Computed values

1. tetragonal ScFeGa₅ in P4/mmm: r2SCAN elastic tensor component C11 179 GPa, elastic tensor component C12 23.1 GPa, elastic tensor component C13 65.8 GPa, elastic tensor component C33 162 GPa, elastic tensor component C44 61.6 GPa, elastic tensor component C66 40.5 GPa